Calculated properties

ZrV2Al4 (I4/mmm); DFT (r2SCAN); volume-specific absorption cross-section σ_abs/V of a small sphere in H₂O (400–700 nm) 14 μm²/μm³; volume-specific absorption cross-section σ_abs/V of a small sphere in H₂O (700–1350 nm) 4.3 μm²/μm³
Al3BN2P2 (No. 115), +2.4% (001) biaxial strain, out-of-plane dimension fixed; optB88-vdW; lowest q = 0 optical phonon frequency ν_opt (minus sign if imaginary) 178.8 cm⁻¹
CdPb5Se6 (No. 12); DFT-LDA; calculated Eg^dir 0.806 eV
InGaS2 (No. 11), (010) surface plane, 11.0 Å thick film; hybrid DFT (HSE06); surface ionization potential (IP) 5.2 eV
Zr8O3N (C2/m); DFT (r2SCAN); density of states at the Fermi level 0.27 per eV per atom
PtNi2Te3Se3 (No. 146); TM; density of electronic states g(E) within roughly 0.2 eV on either side of the Fermi level 0.438 states/eV per atom
La5RhGe2 (No. 55); DFT (r2SCAN); density of states at the Fermi level 0.68 per eV per atom
ScTi2N3 (Immm); DFT (r2SCAN); average on-site force constant of Sc 281 N/m; average on-site force constant of Ti 191 N/m; average on-site force constant of N 226 N/m
Rb2KRhH6 (No. 225); DFT (r2SCAN); first-neighbor distance r(Rh–H) 1.67 Å; first-neighbor distance r(K–H) 2.61 Å; first-neighbor distance r(Rb–H) 3.06 Å
BaSr3Zr4Se12 (No. 6); hybrid DFT (HSE06); calculated min. direct gap 0.87 eV
SrAs2 (No. 14), (010) surface plane; r2SCAN+rVV10 (remark: may be polar); specific surface energy 0.8 J/m^2
La8SiP3Cl4 (No. 166); r2SCAN+rVV10; worst-axis ρ0λ 33.3 ×10⁻¹⁶ Ω m²